Task: estimate the r²SCAN result for the (010) surface plane of ZnSeO4·H2O in #15 (terminated by 2 O over 2 H, from the bulk band edges).
Answer: surface electron affinity 5.19 eV